With DFT (r2SCAN), we obtain for In₂CuNi₃Hf₂ in #156 a ρλ along the worst axis of 40.5 ×10⁻¹⁶ Ω m².
Calculations on AlZn₄Au₃Sr₂ in #115 with DFT (r2SCAN) yield a ρλ along the worst axis of 36.1 ×10⁻¹⁶ Ω m².
Calculations on NiPt6Cu in P4/mmm with DFT (r2SCAN) yield a ρλ along the worst axis of 8.93 ×10⁻¹⁶ Ω m².
With DFT (r2SCAN), we obtain for Ru₅MnV₄ in #123 a ρλ along the worst axis of 30.4 ×10⁻¹⁶ Ω m² and a transport spin polarization of 5 %.